First-principles data

In experiments on Ba2FeReO6 (perovskite, Fm-3m), the Curie temperature is 303 K. According to DFT (r2SCAN), Ba2FeReO6 [No. 139] has a Curie point of 385 K, a mean-field ordering temperature of 489 K, a θ_CW of 489 K and a bandwidth of spin-wave excitations of 121 meV.

Experimentally, Sr2CoO4 (K2NiF4 type, I4/mmm) has a Curie temperature of 250 K (film). According to DFT (r2SCAN), Ruddlesden-Popper Sr2CoO4 has a Curie point of 529 K, a mean-field ordering temperature of 954 K, a θ_CW of 954 K and a bandwidth of spin-wave excitations of 417 meV.

According to DFT (r2SCAN), K4ReO5 [No. 79] has a Curie point of 6.2 K, a mean-field ordering temperature of 7.8 K, a θ_CW of 7.8 K, a bandwidth of spin-wave excitations of 5.8 meV, a magnon stiffness of 27 meV Å² and a micromagnetic exchange stiffness of 0.06 pJ/m.

According to DFT (r2SCAN), NbCoIrGa [No. 216] has a Curie point of 223 K.

According to DFT (r2SCAN), NiNbO4 [No. 109] has a Curie point of 245 K, a mean-field ordering temperature of 395 K, a θ_CW of 395 K, a bandwidth of spin-wave excitations of 416 meV, a magnon stiffness of 408 meV Å² and a micromagnetic exchange stiffness of 2.5 pJ/m.

At the DFT (r2SCAN) level, BaPdRuO6 [No. 149] shows a Curie point of 90 K, a mean-field ordering temperature of 114 K, a θ_CW of 114 K and a bandwidth of spin-wave excitations of 46 meV.

At the DFT (r2SCAN) level, Rb3MnH8 [No. 186] shows a Curie point of 9.2 K, a mean-field ordering temperature of 13 K, a θ_CW of 13 K, a bandwidth of spin-wave excitations of 6.5 meV, a magnon stiffness of 18 meV Å² and a micromagnetic exchange stiffness of 0.08 pJ/m.

At the DFT (r2SCAN) level, Zr5FeSb2 [I4/mcm] shows a Curie point of 325 K, a mean-field ordering temperature of 710 K, a θ_CW of 710 K and a bandwidth of spin-wave excitations of 221 meV.

According to DFT (r2SCAN), CoIrO4 [No. 65] has a Curie point of 471 K, a mean-field ordering temperature of 592 K, a θ_CW of 592 K and a bandwidth of spin-wave excitations of 212 meV.

At the DFT (r2SCAN) level, ZnPtSbO6 [No. 163] shows a Curie point of 121 K, a mean-field ordering temperature of 174 K, a θ_CW of 174 K and a bandwidth of spin-wave excitations of 140 meV.

At the DFT (r2SCAN) level, KReBr6 [No. 15] shows a Curie point of 133 K, a mean-field ordering temperature of 200 K, a θ_CW of 200 K and a bandwidth of spin-wave excitations of 107 meV.

At the r2SCAN+U level, CaFe3Ti4O12 [Im-3] shows a Curie point of 4.3 K, a mean-field ordering temperature of 6.0 K, a θ_CW of 6.0 K, a bandwidth of spin-wave excitations of 1.8 meV, a magnon stiffness of 2.6 meV Å² and a micromagnetic exchange stiffness of 0.06 pJ/m.